First-principles data

At the band alignment in G0W0 (on r2SCAN's bands) level, MoO3-II (001) in P21/m shows a surface G0W0 ionization potential of 9.55 eV and a depth of the G0W0 conduction band minimum below the vacuum level at the most stable surface of 5.93 eV. Experiment gives MoO3 (Pnma) a surface ionisation energy of 9.5 eV and a surface electron affinity of 6.4 eV. At the band alignment in G0W0 (on r2SCAN's bands) level, the (001) surface of BaBiO2I in P4/nmm shows a surface G0W0 ionization potential of 8.03 eV and a depth of the G0W0 conduction band minimum below the vacuum level at the most stable surface of 5.15 eV. At the band alignment in G0W0 (on r2SCAN's bands) level, the (100) surface of SnTeO5 in P21/c shows a surface G0W0 ionization potential of 9.34 eV and a surface G0W0 electron affinity of 6.58 eV.